Computed values

We ran DFT-r2SCAN on tetragonal ZnAgSb [P4/nmm] and found that its energy of formation is 0.1 eV/atom.
When orthorhombic Mg3CoO4 [Cmmm] is calculated with r2SCAN+U, the energy of formation is -2.6 eV/atom.
We ran mBEEF on orthorhombic Lu2ZrO5 [Cmcm] (remark: doubtful: it includes the strain energy of another functional's geometry) and found that its energy of formation is -3.8 eV/atom.
We ran DFT-r2SCAN on hexagonal WOs9 [P63/mmc] and found that its energy of formation is 0.0 eV/atom.
We ran r2SCAN+rVV10 on trigonal YNiTiS5 [P3] and found that its energy of formation is -1.4 eV/atom.
When triclinic C13H8N2O5 [P-1] is calculated with r2SCAN+rVV10, the energy of formation is -0.1 eV/atom.
When orthorhombic TaCoSi [Pnma] is calculated with mBEEF, the energy of formation is -0.7 eV/atom.
As measured, ZnSiP2 (I-42d) has a formation enthalpy of -123.9 kJ/mol. We ran r2SCAN+D3 on chalcopyrite ZnSiP2 [I-42d] and found that its energy of formation is -0.4 eV/atom.
We ran MACE-MPA-0 (machine-learned potential) on Sr2AgIn3 [Cm] and found that its energy of formation is -0.4 eV/atom.
When monoclinic V2Ni8As [C2/m] is calculated with DFT-r2SCAN, the energy of formation is -0.1 eV/atom.
When rhombohedral GaMoTe2S [R3m] is calculated with r2SCAN+rVV10, the energy of formation is -0.5 eV/atom.
We ran DFT-r2SCAN on orthorhombic Y2PtSn4 [Amm2] and found that its energy of formation is -0.7 eV/atom.